Simulation summary

compound & symmetry & case & method & remark & result \\
\hline
Sn₂PdMg₂ & #12 & - & r2SCAN & - & Im ε_inter at ħω = 3 eV 16; Im ε_inter at ħω = 5 eV 5.4 \\
Mn5Sb & Cmmm & - & r2SCAN & - & C44 65.1 GPa; C55 65.7 GPa; C66 62.1 GPa \\
Sc₂NdNa₃Te₆ & #12 & Mg_Nd defect, in the growth that favours it most & r2SCAN+rVV10 with HSE06 band edges & - & formation energy at the VBM for charge state +1 0.87 eV; formation energy at the VBM for charge state 0 0.57 eV; formation energy at the VBM for charge state -1 0.59 eV \\
SrYbO₂H₂Br₂ & #156 & - & r2SCAN & - & formation energy per atom -2.14 eV per atom \\
AlWFe₂ & #123 & - & r2SCAN & - & principal component of the electric field gradient at the iron site -1.85 ×10²¹ V/m²; Fe quadrupolar asymmetry parameter η_Q 0.00; principal component of the electric field gradient at the tungsten site 12.0 ×10²¹ V/m²; W quadrupolar asymmetry parameter η_Q 0.00; principal component of the electric field gradient at the aluminum site -0.74 ×10²¹ V/m²; Al quadrupolar asymmetry parameter η_Q 0.00 \\
AlIrTiMg & #216 & - & N12 & - & m_e* 0.88 m_e \\
Ni₂NaK₃Cl₉ & #164 & - & r2SCAN+U & - & local magnetic moment on Ni 1.52 Bohr magnetons \\
MoCaBa₂O₆ & #12 & - & r2SCAN & - & formation energy per atom -2.95 eV per atom \\
Fe₄CaAs₃ & #62 & - & r2SCAN & - & normalized volume derivative of the magnetic moment, (V/M)(dM/dV) 0.64; bulk modulus under hydrostatic loading 73.1 GPa \\
CaGeO3 perovskite & Pnma & - & DD-r2SCANH with spin-orbit coupling & - & calculated energy gap 5.13 eV \\
CrF3 & Pnma & - & r2SCAN+U & - & average spin moment m_s per Cr site including the moments it induces 3 Bohr magnetons \\
Sn₁₅PbS₃₂ & #166 & - & r2SCANh & - & calculated electronic band gap E_g with SOC included 1.65 eV; ρ 4.40 g/cm^3; energy relative to competing phases 30 meV per atom \\
Nb₂HfC₃ & #71 & - & r2SCAN & - & principal component of the electric field gradient at the hafnium site 4.09 ×10²¹ V/m²; Hf quadrupolar asymmetry parameter η_Q 0.69; Hf quadrupolar coupling magnitude 333 MHz; max. NQR freq. (Hf) 67.7 MHz; principal component of the electric field gradient at the niobium site -0.79 ×10²¹ V/m²; Nb quadrupolar asymmetry parameter η_Q 0.17 \\
MgBa₂P₂ & #36 & - & evGW@r2SCAN & - & calculated energy gap 1.69 eV \\
PbCaSe₂ & #166 & - & PET-OMat-S (machine-learned potential) & - & B_0 48 GPa \\
Cu2HgGeSeS3 & Cm & Cu vacancy & r2SCAN with HSE06 band edges & - & acceptor ionization energy (0/-1) 0.04 eV; charge-state transition level (0/-1) under the CBM 0.90 eV \\
Ge5H10N2Te2 & C2/c & at 6 GPa & HSE06 & - & calculated E_g (direct) 2.643 eV; hole effective mass (harmonic mean over directions) 0.971 m_e \\
Ga₄Ba & #139 & - & r2SCAN & - & shear modulus G 37.1 GPa; Young's modulus (Y) 90.5 GPa; Poisson's ratio ν 0.22; ρ 6.18 g/cm^3; bulk modulus under hydrostatic loading 53.8 GPa; elastic anisotropy index Aᵁ 0.27 \\
Cu2HgSiSe3S & Cm & - & r2SCAN with spin–orbit coupling & The undoped crystal's own electrons and holes change the coefficient by 10 μV/K or more up to 10¹⁹ per cm³ at 600 K and up to 10²⁰ at 900 K, and the second set's often at heavier doping and lower temperature too. Those values, of which some even have their sign reversed, hang on the gap, and on giving electrons and holes the same relaxation time. r2SCAN usually makes a gap too narrow. HSE06 gives these bands a gap of 1.05 eV & undoped Seebeck coefficient along the third-best conducting direction at room temperature -529 μV/K; undoped Seebeck coefficient along the third-best conducting direction at 600 K -235 μV/K; undoped Seebeck coefficient along the third-best conducting direction at 900 K -139 μV/K \\
Ta₂Zr₂Pb₄O₁₃ & #1 & - & r2SCAN & - & calculated smallest direct gap 2.63 eV; calculated electronic band gap E_g with SOC included 2.14 eV \\
Gd₄SiS₃ & #139 & - & r2SCAN & - & V/N 22.9 Å^3/atom \\
In₂MnF₆ & #2 & - & r2SCAN+U & - & shear modulus G 27.1 GPa; Young's modulus (Y) 70.7 GPa; Poisson's ratio ν 0.30; ρ 5.31 g/cm^3; bulk modulus under hydrostatic loading 54.3 GPa; elastic anisotropy index Aᵁ 1.3 \\
ordered Ge₀.₇₅Si₀.₂₅O₂ & #14 & - & r2SCAN, without spin-orbit coupling, over all directions & - & m_e* 0.33 m_e \\
C9H12BrNO3S & P-1 & - & r2SCAN+rVV10 & - & electron DOS effective mass 7.7 m_e; 300 K effective density of conduction-band states N_C 5.3e+20 cm⁻³; gap to the next-higher conduction band 0.02 eV; hole mass 5.0 m_e; density of states effective mass of holes 6.6 m_e; hole effective density of states (Nv) at room temperature 4.3e+20 cm⁻³ \\